## Zr$_3$Al$_3$C$_5$ (space group P6$_3$/mmc, no. 194), (10$\bar{1}$0) biaxial strain, ε = -4.5%
PET-OMat-S (machine-learned potential) results
strain energy: 70.00 meV atom⁻¹
average in-plane stress (σ$_{xx}$ + σ$_{yy}$)/2 (tensile > 0): -21.78 GPa

## rutile SnO2 (space group P42/mnm), -4.5% biaxial strain in the (001) plane
rigid-ion Morse (force field) results
strain energy: 67.01 meV atom⁻¹
average in-plane stress (σ$_{xx}$ + σ$_{yy}$)/2 (tensile > 0): -21.07 GPa

## Sc$_4$AlN$_5$ (space group R$\bar{3}$m, no. 166), (0001) biaxial strain, ε = -1.2%
PET-MAD-S 1.6 (machine-learned potential) results
strain energy: 5.055 meV atom⁻¹
average in-plane stress (σ$_{xx}$ + σ$_{yy}$)/2 (tensile > 0): -6.468 GPa

## 3C-Ag, strained +1.5% in shear between [110] and [001]
PET-MAD-S 1.6 (machine-learned potential) results
strain energy: 0.501 meV atom⁻¹
τ: 0.630 GPa

## anti-rutile Ti$_2$N, biaxially strained by +3.6% in the (001) plane, cell otherwise fixed
GFN1-xTB (tight binding) results
strain energy: 38.23 meV atom⁻¹
average in-plane stress (σ$_{xx}$ + σ$_{yy}$)/2 (tensile > 0): 12.00 GPa

## HAlO$_2$ (space group Pmn2$_1$, no. 31), (001) biaxial strain, ε = -1.5%
DFT-PBE results
strain energy: 4.135 meV atom⁻¹
average in-plane stress (σ$_{xx}$ + σ$_{yy}$)/2 (tensile > 0): -6.334 GPa

## NaCl-type CaS, biaxially strained by +1.6% in the (111) plane, cell otherwise fixed
DFT (LDA) results
strain energy: 5.156 meV atom⁻¹
average in-plane stress (σ$_{xx}$ + σ$_{yy}$)/2 (tensile > 0): 2.400 GPa

## Ge5Si (space group P3m1), +0.75% biaxial strain in the (11-20) plane
PET-OMAD-S (machine-learned potential) results
strain energy: 1.185 meV atom⁻¹
average in-plane stress (σ$_{xx}$ + σ$_{yy}$)/2 (tensile > 0): 1.101 GPa

## GaAlN$_2$ (space group P4/mmm, no. 123), (001) biaxial strain, ε = -1.2%
PBE+D3 results
strain energy: 3.546 meV atom⁻¹
average in-plane stress (σ$_{xx}$ + σ$_{yy}$)/2 (tensile > 0): -5.332 GPa

## antifluorite Na$_2$Te, uniaxial strain ε = -1.6% along [110]
DFT-PBE results
strain energy: 0.836 meV atom⁻¹
σ (uniaxial, tension positive): -0.494 GPa

## Ti$_4$AlN$_3$ (space group P6$_3$/mmc, no. 194), uniaxial strain ε = -3% along [0001]
PET-MAD-S 1.6+D3(BJ) (machine-learned potential) results
strain energy: 10.04 meV atom⁻¹
σ (uniaxial, tension positive): -9.629 GPa

## Cs$_3$CoBr$_5$ (space group I4/mcm, no. 140), (001) biaxial strain, ε = -2%
SevenNet-0 (machine-learned potential) results
strain energy: 1.265 meV atom⁻¹
average in-plane stress (σ$_{xx}$ + σ$_{yy}$)/2 (tensile > 0): -0.245 GPa

## PtCu$_3$ (space group Pm$\bar{3}$m, no. 221), (111) biaxial strain, ε = +0.75%
MEAM (force field) results
strain energy: 1.124 meV atom⁻¹
average in-plane stress (σ$_{xx}$ + σ$_{yy}$)/2 (tensile > 0): 1.849 GPa

## AlBNAs (space group R3m, no. 160), (0001) biaxial strain, ε = -3%
PET-OMat-S (machine-learned potential) results
strain energy: 27.32 meV atom⁻¹
average in-plane stress (σ$_{xx}$ + σ$_{yy}$)/2 (tensile > 0): -12.06 GPa

## Fe$_2$Ni$_3$ (space group R$\bar{3}$m, no. 166), (0001) biaxial strain, ε = +0.75%
MACE-MPA-0 (machine-learned potential) results
strain energy: 1.441 meV atom⁻¹
average in-plane stress (σ$_{xx}$ + σ$_{yy}$)/2 (tensile > 0): 2.636 GPa

## zinc-blende ZnSe (space group F-43m), +1.6% biaxial strain in the (001) plane
Stillinger-Weber (force field) results
strain energy: 3.415 meV atom⁻¹
average in-plane stress (σ$_{xx}$ + σ$_{yy}$)/2 (tensile > 0): 1.526 GPa

## SrAlSiH (space group P3m1, no. 156), (0001) biaxial strain, ε = -0.75%
PBEsol+D3(BJ) results
strain energy: 1.202 meV atom⁻¹
average in-plane stress (σ$_{xx}$ + σ$_{yy}$)/2 (tensile > 0): -1.430 GPa

## Ti3Nb2Al3 (space group P63/mcm), +0.75% biaxial strain in the (10-10) plane
PET-MAD-S 1.6 (machine-learned potential) results
strain energy: 1.147 meV atom⁻¹
average in-plane stress (σ$_{xx}$ + σ$_{yy}$)/2 (tensile > 0): 1.470 GPa

## rock-salt NaBr, uniaxial strain ε = -2% along [001]
MACE-MPA-0 (machine-learned potential) results
strain energy: 1.317 meV atom⁻¹
σ (uniaxial, tension positive): -0.809 GPa

## NaSbF$_6$ (space group Fm$\bar{3}$m, no. 225), uniaxial strain ε = +3% along [111]
DFT (LDA) results
strain energy: 0.690 meV atom⁻¹
σ (uniaxial, tension positive): 0.286 GPa

## SnGeSi$_6$ (space group Amm2, no. 38), under uniaxial strain of +1.6% in the [010] direction, other dimensions fixed
GFN1-xTB (tight binding) results
strain energy: 2.483 meV atom⁻¹
σ (uniaxial, tension positive): 2.107 GPa

## In$_3$AlAs$_4$ (space group Cm, no. 8), uniaxial strain ε = +2% along [100]
DFT-PBE results
strain energy: 2.801 meV atom⁻¹
σ (uniaxial, tension positive): 1.730 GPa

## LaY$_2$ScO$_6$ (space group R3, no. 146), uniaxial strain ε = +1% along [11$\bar{2}$0]
DFT (LDA) results
strain energy: 0.873 meV atom⁻¹
σ (uniaxial, tension positive): 2.068 GPa

## YSeH (space group P$\bar{6}$m2, no. 187), under uniaxial strain of +2.4% in the [11$\bar{2}$0] direction, other dimensions fixed
DFT-PBEsol results
strain energy: 4.790 meV atom⁻¹
σ (uniaxial, tension positive): 4.073 GPa